Calculated properties

At the HSE level, RbOs2O8 [P-1] shows a maximum absolute local magnetic moment on Os (atomic-sphere integration) of 0.17 μB. According to r²SCAN, the Ta-V-In compound Ta3V8In [P3m1, trigonal] has a K_0 of 185 GPa. At the r2SCAN+rVV10 level, LiBaBiCl6 (lithium barium bismuth chloride) [P312, trigonal] shows a calculated E_g of 4.3 eV. According to r²SCAN, the (10-12) surface of Y2NiOs3 [P63/mmc] (no spin) has a work function φ of 3.4 eV. At the WC level, Cs2TlAs (cesium thallium arsenide) [Amm2, orthorhombic] shows an average volume per atom of 42 Å3/atom. At the HSE level, C10H5BrO3 [P-1, triclinic] shows a calculated E_g of 3.5 eV. According to DFT-LDA, the Co-Pt compound CoPt7 [Fm-3m, cubic] (remark: without LO-TO splitting) has a top zone-centre optical mode of 217 1/cm. At the DD-RSH-CAM level, a Te-site vacancy in CdZnTe2 (cadmium zinc telluride) [P-4m2, tetragonal] shows an ε(2+/0) − E_v of 0.83 eV, an E_c − ε(2+/0) of 1.42 eV, an ε(0/2−) − E_v of 1.92 eV and an E_c − ε(0/2−) of 0.33 eV.